Calculated properties

According to rev-vdW-DF2, a sheet of PbGeS3 (P21/c) (1 layer) has a cleavage energy of 0.40 J/m2.

According to PBE+D3(BJ), a two-dimensional (2D) nanosheet of cerium tritelluride (Cmcm) (2L) has a cleavage energy of 0.55 J/m2.

At the PET-OMAD-S+D3(BJ) (machine-learned potential) level, a two-dimensional (2D) nanosheet of ordered W₀.₅Mo₀.₅S₂ (Pmma) (2L) shows a cleavage energy of 0.93 J/m2.

At the PBE+D3(BJ) level, a two-dimensional (2D) nanosheet of Pt₂HfS₆ (P-31m) (1 monolayer) shows a cleavage energy of 0.37 J/m2.

According to MACE-MPA-0+D3(BJ) (machine-learned potential), a two-dimensional (2D) nanosheet of ordered Sn₀.₅Ge₀.₅SSe (Pm) (1 monolayer) has a cleavage energy of 0.40 J/m2.

According to rev-vdW-DF2, a two-dimensional (2D) nanosheet of ordered Sn₀.₅Ge₀.₅S₀.₅Se₀.₅ (Pm) (2L) has a cleavage energy of 0.50 J/m2.

At the PBE+D3(BJ) level, a two-dimensional (2D) nanosheet of lead(II) oxide (Pmn2₁) (3L) shows a cleavage energy of 0.42 J/m2.

At the PBE+D3(BJ) level, a two-dimensional (2D) nanosheet of SnTiSe₄ (P2/m) (1 monolayer) shows a cleavage energy of 0.42 J/m2.

According to PBE+D3(BJ), a two-dimensional (2D) nanosheet of 3R-indium monoselenide (2L) has a cleavage energy of 0.31 J/m2.

According to PET-OMat-S+D3(BJ) (machine-learned potential), a two-dimensional (2D) nanosheet of ordered W₀.₅Mo₀.₅Se₂ (Cm) (1 monolayer) has a cleavage energy of 0.54 J/m2.

According to PBE+D3(BJ), a sheet of HfZrTaSe6 (Cm) (2 layers) has a cleavage energy of 0.53 J/m2.

According to PET-OMat-S (machine-learned potential), a two-dimensional (2D) nanosheet of SnNbSeS₃ (Pm) (1 monolayer) (remark: doubtful: it includes the strain energy of another functional's geometry) has a cleavage energy of -0.09 J/m2.

According to LDA, a sheet of InGaSe2 (P63mc) (1 layer) has a cleavage energy of 0.16 J/m2.

At the r2SCAN+D3(BJ) level, a sheet of Bi2OS2 (P4/nmm) (1 layer) shows a cleavage energy of 0.62 J/m2.

According to LDA, a two-dimensional (2D) nanosheet of alpha-germanium selenide (Pnma) (3L) (remark: doubtful) has a cleavage energy of 0.41 J/m2.

At the PBE+D3(BJ) level, a two-dimensional (2D) nanosheet of tetradymite-type Sb₂SeTe₂ (3L) shows a cleavage energy of 0.46 J/m2.

According to r2SCAN+D3(BJ), a sheet of WMoTe4 (Pmn21) (2 layers) has a cleavage energy of 0.43 J/m2.

At the rVV10 level, a two-dimensional (2D) nanosheet of rhombohedral molybdenum disulfide (1 monolayer) shows a cleavage energy of 0.47 J/m2.

According to rev-vdW-DF2, a sheet of r-BN (R3m) (1 layer) has a cleavage energy of 0.36 J/m2.

At the PBE+D3(BJ) level, a two-dimensional (2D) nanosheet of Mo₂WS₆ (Cm) (3L) shows a cleavage energy of 0.57 J/m2.

According to PBE+D3(BJ), a two-dimensional (2D) nanosheet of Hg₂PBr (R3m) (3L) has a cleavage energy of 0.34 J/m2.

At the SevenNet-l3i5+D3(BJ) (machine-learned potential) level, a two-dimensional (2D) nanosheet of monoclinic gallium telluride (2L) shows a cleavage energy of 0.33 J/m2.

At the r2SCAN+rVV10 level, a two-dimensional (2D) nanosheet of ordered Sb₂Se₀.₅S₀.₅Te₂ (Pm) (2L) shows a cleavage energy of 0.29 J/m2.

At the PBE+D3(BJ) level, a sheet of SiSSe (P3m1) (2 layers) shows a cleavage energy of 0.39 J/m2.